DFT results

According to PBEsol, MgZnHgTe3 [Imm2] has a volume of the unit cell of 381.8 Å³, a number of atoms in the cell of 12 and a volume per atom of 31.82 Å³.
According to MACE-MPA-0 (machine-learned potential), Mg2HfTiO6 [Fm-3m] has a volume of the unit cell of 495.2 Å³, a number of formula units Z of 4 and a volume per atom of 12.38 Å³.
At the r2SCAN+rVV10 level, PAt3O4 [P21/m, No. 11] shows a unit cell volume (32 atoms) of 808.0 Å³.
According to PBEsol, gallium vanadium phosphide (Ga3V3P8) [P-6, No. 174] has a conventional cell volume of 274.6 Å³ and a number of formula units Z of 1.
At the r2SCAN level, Ga3BN2P2 [P-4m2, No. 115] shows a unit cell volume (Z = 1) of 107.3 Å³.
According to MACE-MPA-0 (machine-learned potential), cadmium zinc oxide (Cd5ZnO6) [Cm, No. 8] has a volume of the unit cell of 368.0 Å³, a number of formula units Z of 2 and a volume per atom of 15.33 Å³.
At the PBEsol level, Hf3Ti2NbN6 [Amm2] shows a unit cell volume (24 atoms) of 256.8 Å³.
According to r2SCAN, calcium iron nitride (Ca3Fe3N5) [P1, No. 1] has a unit-cell volume (11 atoms) of 143.6 Å³ and a volume per atom of 13.05 Å³.
At the MACE-MPA-0 (machine-learned potential) level, BaSrHfTiO6 [F-43m] shows a cell volume V (40 atoms) of 543.3 Å³ and a volume per atom of 13.58 Å³.
At the r2SCAN level, Ga4Ir5SiO20 [Cmmm, No. 65] shows a unit cell volume of 612.6 Å³ and a number of atoms in the cell of 60.
According to r2SCAN, cesium tantalum sulfide (Cs3TaS4) [I-43m, No. 217] has a volume of the conventional unit cell of 603.8 Å³ and a number of atoms in the cell of 16.
At the r2SCAN level, lithium lutetium zinc fluoride (LiLuZnF6) [P312, No. 149] shows a unit cell volume (9 atoms) of 107.3 Å³.
At the r2SCAN level, OsIrSiP3 [Pm, No. 6] shows a unit-cell volume of 90.06 Å³, a number of atoms in the cell of 6 and a volume per atom of 15.01 Å³.
At the WC level, TiAl3 [Cmmm] shows a unit-cell volume of 127.3 Å³ and a number of formula units Z of 2.
According to r2SCAN, iron zirconium nitride (Fe3ZrN4) [Pm-3m, No. 221] has a unit cell volume of 82.40 Å³ and a number of atoms in the cell of 8.
At the PBEsol level, SrAuSn intermetallic [P4/nmm, No. 129] shows a cell volume V (Z = 2) of 165.2 Å³.
According to PBEsol, YSc2In3TeS5 [Cm, No. 8] has a unit-cell volume (Z = 2) of 593.1 Å³.
According to HSE06, chromium platinum nitride (Cr3PtN) [Pm-3m, No. 221] (remark: not the ground state; doubtful) has a unit cell volume of 54.52 Å³, a number of atoms in the cell of 5 and a volume per atom of 10.90 Å³.
At the LDA level, Sc2PO [R-3m, No. 166] shows a unit cell volume (hexagonal axes) of 165.8 Å³ and a number of formula units Z of 3.
At the PBEsol level, ScAg2Zn intermetallic [Fm-3m, No. 225] shows a volume of the conventional unit cell (Z = 4) of 271.2 Å³ and a volume per atom of 16.95 Å³.
At the SevenNet-l3i5 (machine-learned potential) level, Pb2STe [R-3m, No. 166] shows a volume of the conventional unit cell (hexagonal axes) of 372.3 Å³ and a number of formula units Z of 3.
At the PBEsol level, TiNbMo2 intermetallic [Fm-3m, No. 225] shows a conventional cell volume (Z = 4) of 252.0 Å³.
At the LDA level, Hf5TaSiC3 [P3m1, No. 156] shows a unit-cell volume (10 atoms) of 152.7 Å³.
According to MACE-MPA-0 (machine-learned potential), vacancy-ordered double perovskite cesium hexaiodotellurate(IV) has a cell volume V of 1783 Å³, a number of atoms in the cell of 36 and a volume per atom of 49.54 Å³.